First-principles data

the (0001) Sb4SiTe7 surface (P-3m1, trigonal) (top layer Te, then Sb, Te and Si, from the bulk band edges) was studied in r2SCAN+rVV10, where its valence band maximum below the vacuum level equals 4.46 eV.